Calculated properties

pyrochlore yttrium digermanate (Y2Ge2O7) was studied in r²SCAN, harmonic, at constant volume, where its molar heat capacity at constant volume at 298 K (harmonic, r²SCAN) equals 202 J/(mol K).
monoclinic Y₃ZrN₄ in #12 was studied in r²SCAN, harmonic, at constant volume, where its molar heat capacity at constant volume at 298 K (harmonic, r²SCAN) equals 162.4 J/(mol K).